Calculated properties

| formula | space group | system | experiment | theory | remark | result |
|---|---|---|---|---|---|---|
| TiHf₂N₂ | C2/m, monoclinic | - | - | r2SCAN+DMFT at 600 K with a fixed double counting, paramagnetic | - | PM-state E_gap (DMFT) 0.0 eV; ratio of the DMFT effective mass to the band mass 1.07; DMFT Sommerfeld coefficient per mole of formula units 4.6 mJ/(mol K²); highest DMFT-calculated instantaneous local moment along the quantization axis 1.51 Bohr magnetons; max. long-lived local moment mz (DMFT, PM phase) 0.10 Bohr magnetons |
| Al₅In₂As₇ | Cm, monoclinic | neutral indium-on-arsenic antisite defect (In_As) (site 7 of 7), relative to the pure elements, supercell of 42 atoms | - | LDA | doubtful: it includes the strain energy of another functional's geometry | formation energy 3.03 eV |
| GaCuPtNi | Pmmm, orthorhombic | - | - | r²SCAN | - | N(EF) 0.28 per eV per atom |
| rhombohedral CdCl₂(0001)/trigonal Ag₂BaS₂(0001) junction | - | - | - | r2SCAN+rVV10 | - | work of separation 0.312 J m⁻²; minimum interfacial distance 3.06 Å; potential step due to the interface dipole -0.404 eV |
| calcite-type chromium orthoborate | - | - | - | r2SCAN+U | - | phonon cutoff frequency 1367 cm^-1; highest zone-center longitudinal optical phonon frequency 1360 cm^-1; mean phonon frequency 578 cm^-1; Debye characteristic temperature from the first moment of the phonon spectrum 1109 K; largest phonon band gap 273 cm^-1; zero-point energy 107.5 meV atom⁻¹ |
| lutetium(III) oxide | R3̄c, rhombohedral | - | Lu2O3 (bixbyite, Ia-3): density 9.39 g/cm³ (single crystal) | r²SCAN | - | mass density 9.72 g/cm³; formation energy with respect to competing phases 44 meV atom⁻¹; E_coh 7.25 eV atom⁻¹ |
| HgCdMgTe₃ | Cm, monoclinic | - | - | LDA | - | calculated widest gap in the density of states around EF 0.542 eV; calculated energy of the lowest unoccupied state relative to the highest occupied state 0.542 eV |
| FeCd₂I₆ | C2/m, monoclinic | - | - | HSE06 | - | maximum magnitude of the atomic-sphere moment μ(Fe) 3.67 Bohr magnetons |
| Ge4Te3Se | R3m | - | - | HSE06 | - | ε_inf 30.8; refractive index n 5.55; birefringence magnitude 0.518; sub-gap reflectivity R 0.482; electronic polarisability 45.8 Å³ per formula unit |
| Fm-3m CaS(100) on Fm-3m LiF(100) | - | - | - | r2SCAN+rVV10 | - | work of separation 0.378 J m⁻²; minimum interfacial distance 2.58 Å; potential step due to the interface dipole 1.17 eV |
| MgCu5 | C2/m | - | - | r²SCAN | - | heat of formation -0.01 eV atom⁻¹ |
| Co₄VHf₃ | P4/mmm, tetragonal | - | - | PBEsol | - | calculated E_gap 0.00 eV |